First-principles data

## TaIrSi (space group F-43m)
r2SCAN results
unit cell volume: 207.6 Å³
number of atoms in the cell: 12

## spodumene (LiAlSi2O6)
HSE06 results
unit cell volume (Z = 4): 390.3 Å³

## antifluorite Mg2Sn
optB88-vdW results
unit cell volume: 316.5 Å³
number of atoms in the cell: 12
volume per atom: 26.38 Å³

## Ti4InC2S (space group P-6m2)
r2SCAN results
unit cell volume: 110.0 Å³
number of atoms in the cell: 8

## Na3V3RhO8 (space group C2/m)
PBE+U results
unit cell volume (30 atoms): 347.1 Å³
volume per atom: 11.57 Å³

## Sc6CrSb2 (space group P-62m)
r2SCAN results
unit cell volume (9 atoms): 206.7 Å³
volume per atom: 22.97 Å³

## Li3MnO2F2 (space group Cmmm)
r2SCAN+U results
unit cell volume (16 atoms): 139.4 Å³

## VRuCo2 (space group P4/mmm)
HSE06 results
unit cell volume: 45.35 Å³
number of formula units Z: 1

## CaTaNO2 (space group P4mm)
HISS+SOC results
unit cell volume: 65.60 Å³
number of atoms in the cell: 5

## Ti2ZrNi (space group P4/mmm)
r2SCAN results
unit cell volume (4 atoms): 66.19 Å³

## Cu2ZrGeS4 (space group Pm)
r2SCAN results
unit cell volume: 148.7 Å³
number of formula units Z: 1

## Ir4Ge (space group Cmmm)
r2SCAN results
unit cell volume: 153.1 Å³
number of formula units Z: 2

## NaSe (space group P-1)
r2SCAN results
unit cell volume (4 atoms): 110.8 Å³
volume per atom: 27.69 Å³

## K2Cu3Zn(PO4)3F (space group P21/m)
r2SCAN+U results
unit cell volume (44 atoms): 553.1 Å³

## ZnTe (space group R-3m)
rVV10 results
unit cell volume (hexagonal axes, 12 atoms): 347.4 Å³

## Sc36Co13In5 (space group C2/m)
r2SCAN results
unit cell volume: 2168 Å³
number of atoms in the cell: 108

## Rb3TeH (space group Pm-3m)
r2SCAN results
unit cell volume: 176.1 Å³
number of formula units Z: 1

## Ni2B (space group Pnma)
PBEsol results
unit cell volume: 103.3 Å³
number of atoms in the cell: 12
volume per atom: 8.608 Å³

## trigonal Se (space group P3121)
MACE-MPA-0+D3(BJ) (machine-learned potential) results
unit cell volume: 86.14 Å³
number of atoms in the cell: 3

## Cu3Pa7O19 (space group P63/m)
r2SCAN results
unit cell volume: 876.4 Å³
number of formula units Z: 2

## wurtzite AlN (space group P63mc)
PBEsol results
unit cell volume (Z = 2): 42.17 Å³

## TaNi2 (space group Cmmm)
MACE-MPA-0 (machine-learned potential) results
unit cell volume: 157.1 Å³
number of formula units Z: 4

## Ba2Sr3Ag2 (space group C2/m)
r2SCAN results
unit cell volume: 620.6 Å³
number of atoms in the cell: 14
volume per atom: 44.33 Å³

## NaCrSi2O6 pyroxene
r2SCAN+U results
unit cell volume (Z = 4): 420.4 Å³